{"formula": "monoclinic NiCo2Se4", "xc": "DFT (r2SCAN)", "modulus of rigidity (G) [GPa]": 46.9, "modulus of elasticity [GPa]": 118, "Poisson ratio (ν)": 0.26, "theoretical density [g/cc]": 7.00, "incompressibility K [GPa]": 76.6, "A_U": 0.50}
{"formula": "ilmenite-type manganese metagermanate(10-11) surface", "case": "top layer O, then Ge", "xc": "r2SCAN+U", "shift of the outer O atoms toward the vacuum, relative to the slab midplane [Å]": 0.17}
{"formula": "BaTiNiP2", "sg": "I-4m2", "xc": "hybrid DFT (HSE06)", "calculated minimum direct band gap [eV]": 0.38, "calculated band gap with SOC [eV]": 0.30, "calculated lowest direct energy gap with spin–orbit effects [eV]": 0.35}
{"formula": "C7H9ClN4O2", "sg": "P-1", "xc": "r2SCAN+rVV10", "stiffness coefficient c11 [GPa]": 23.3, "stiffness coefficient c12 [GPa]": 11.2, "stiffness coefficient c13 [GPa]": 9.0, "stiffness coefficient c22 [GPa]": 19.0, "stiffness coefficient c23 [GPa]": 7.2, "stiffness coefficient c33 [GPa]": 34.9}
{"formula": "TiRu3Be8", "sg": "P3m1", "xc": "DFT (r2SCAN)", "N_3d(E_F) of Ti in states/(eV·Ti atom)": 0.58, "N_4d(E_F) of Ru in states/(eV·Ru atom)": 0.95}
{"formula": "BaAgGe3", "sg": "Fmm2", "xc": "optB88-vdW", "average DOS within approximately ±0.4 eV of the Fermi level [states/eV per atom]": 0.345}
{"formula": "BeHgZnS3", "sg": "P3m1", "xc": "DFT (r2SCAN)", "E_f [eV/atom]": -0.70}
{"formula": "Sr3InCrO6", "sg": "R-3c", "xc": "r2SCAN+U and HSE06", "highest polar LO phonon frequency [cm⁻¹]": 605}
{"formula": "C10H12O14Y2", "sg": "P-1", "case": "electron carriers", "xc": "r2SCAN + SOC", "remark": "The electrons are so heavy that they may hop rather than move in bands, which the calculation assumes", "600 K Seebeck coefficient when doped to 1e+18 carriers per cubic centimeter [uV/K]": -748, "600 K Seebeck coefficient when doped to 1e+19 carriers per cubic centimeter [uV/K]": -549, "600 K Seebeck coefficient when doped to 1e+20 carriers per cubic centimeter [uV/K]": -350, "600 K Seebeck coefficient when doped to 1e+21 carriers per cubic centimeter [uV/K]": -136}
{"formula": "MnFe5Ni2", "sg": "I4/mmm", "xc": "MEAM (force field)", "compression modulus [GPa]": 170}
{"formula": "GeSiON2", "sg": "Cm", "xc": "DFT (r2SCAN)", "theoretical density [g/cc]": 3.78, "decomposition energy ΔE_d (compound minus competing phases) [meV/atom]": 51, "cohesive energy [eV/atom]": 5.43}
{"formula": "BaSbAsO6", "sg": "P312", "xc": "hybrid DFT (HSE06)", "calculated smallest valence-to-conduction band gap at the same k-point [eV]": 5.205}